{"formula": "Au5 Bi2 Sb4", "sg": "P-3m1", "xc": "DFT-LDA", "unit cell volume [Å³]": 261.0, "number of atoms in the cell": 11}
{"formula": "Au5 Pt1", "sg": "C2/m", "xc": "HSE12", "unit cell volume (Z = 2) [Å³]": 205.2}
{"formula": "C22H14Cl2O", "sg": "Pc", "xc": "r2SCAN+rVV10", "volume of the unit cell (78 atoms) [Å³]": 819.0}
{"formula": "Ga2SbP", "sg": "P-4m2", "xc": "PBE+D3", "cell volume V [Å³]": 99.67, "number of formula units Z": 1}
{"formula": "β-Ge₃N₄", "xc": "PET-MAD-S 1.6 (machine-learned potential)", "cell volume [Å³]": 172.3, "number of formula units Z": 2}
{"formula": "As1 Nb1 P1 Ta1", "sg": "Imm2", "xc": "DFT-LDA", "cell volume [Å³]": 127.8, "number of formula units Z": 2}
{"formula": "As2 Cd1 Ge1", "sg": "Aem2", "xc": "PET-OMAD-S (machine-learned potential)", "unit cell volume [Å³]": 806.0, "number of formula units Z": 8, "volume per atom [Å³]": 25.19}
{"formula": "K2NbI4Br2", "sg": "C2/m", "xc": "r2SCAN+rVV10", "unit-cell volume [Å³]": 653.9, "number of formula units Z": 2}
{"formula": "rutile GeO₂", "sg": "P4₂/mnm", "xc": "GGA-PBEsol", "volume of the unit cell (Z = 2) [Å³]": 56.63}
{"formula": "Fe1 Ir4 Mn1", "sg": "Pmmm", "xc": "r²SCAN", "cell volume (Z = 1) [Å³]": 82.26}
{"formula": "Mg2 S3 Te1 Zn2", "sg": "Amm2", "xc": "DFT-LDA", "cell volume [Å³]": 362.9, "number of atoms in the cell": 16}
{"formula": "Hg2 Y1", "sg": "P6/mmm", "xc": "r²SCAN", "conventional cell volume (3 atoms) [Å³]": 71.52}